Calculated properties

Within PET-OMat-S (machine-learned potential), monoclinic Sr4Sn2SiGe3 (space group Cm) is found to have a transverse speed of sound in a polycrystal of 2.160 km/s and an elastic Debye temperature of 233.7 K.